Computed values

- HfZr₃Se₆ (C2/m): r²SCAN total spin moment 0.00 μB per formula unit
- NiAs-type PtSb (P63/mmc): GGA-PBEsol total spin moment 0.00 μB per formula unit
- MnCoNiSn (P4/nmm): r²SCAN total spin moment 5.31 μB per formula unit
- WMnSe₄ (C2/m): SOGGA (remark: another spin order may be lower) total spin moment 2.20 μB per formula unit
- Na2PuSnCl8 (P2/m): r²SCAN+rVV10 total spin moment 0.00 μB per formula unit
- ErZrTi₂P₂ (I4mm): GGA-PBEsol (remark: another spin order may be lower) total spin moment 2.7 μB per formula unit
- Ca₂MgSi₆ (P3̄m1): r²SCAN total spin moment 0.00 μB per formula unit
- ZnMo₃Te₄ (P1̄): r²SCANh total spin moment 0.00 μB per formula unit
- MnFe2Ni9 (Cmmm): r²SCAN (remark: another spin order may be lower) total spin moment 15.92 μB per formula unit
- K₂V₅O₁₃ (C2): r²SCAN+U (remark: the magnetic order is undecided) total spin moment 1.0 μB per formula unit
- Cr2SnS4 (P2/m): r²SCAN total spin moment 6.01 μB per formula unit
- CsVI3 (P63/mmc): HSE (remark: not the ground state) total spin moment 3.0 μB per formula unit
- Cd₅TeS₄ (I4̄): r²SCAN+rVV10 total spin moment 0.00 μB per formula unit
- Ni₃Fe (Pmmm): GGA-PBEsol total spin moment 4.42 μB per formula unit
- IrRh₂Co₂Ni₃ (Fmmm): BEEF-vdW (remark: another spin order may be lower) total spin moment 7.07 μB per formula unit
- In₂WN₄ (P4₁22): r²SCAN+rVV10 total spin moment 0.00 μB per formula unit